First-principles data

When CaRuGe (space group P4/nmm, #129) is calculated with PBEsol, quasi-harmonic to first order, at constant pressure, the heat capacity at constant pressure at 300 K by PBEsol is 71.7 J/(mol K). We ran PBEsol, quasi-harmonic to first order, at constant pressure on Heusler Ru₂NbAl and found that its heat capacity at constant pressure at 300 K by PBEsol is 91.6 J/(mol K).